Calculations on hexagonal Sn<sub>3</sub>CrSm (No. 194) with PBE yield a unit cell volume of 240.4 Å³ and a number of formula units Z of 2.
With r²SCAN, we obtain for TiHfC2 (I41/amd) a unit cell volume of 182.0 Å³ and a number of atoms in the cell of 16.
With r2SCAN+rVV10, we obtain for hexagonal SnSe (No. 186) a unit cell volume of 230.4 Å³ and a number of formula units Z of 4.
With PBE, we obtain for γ''-Ni<sub>3</sub>Nb (No. 139) a unit cell volume (8 atoms) of 99.14 Å³.